{"compound": "Na2Nb3B10", "space_group": "P6/mmm", "method": "GGA-PBE", "net magnetic moment [μB per formula unit]": 0.00}
{"compound": "Y2Mn3Cu", "space_group": "R-3m", "method": "r2SCAN+rVV10", "net magnetic moment [μB per formula unit]": 0.00}